crystal  symmetry  system  functional  (+1/0) charge transition level above the VBM [eV]  (0/−2) charge transition level above the VBM [eV]
hexagonal La2O3  P-3m1  Hf on La's site next to a vacancy of La  r2SCAN  0.08  0.83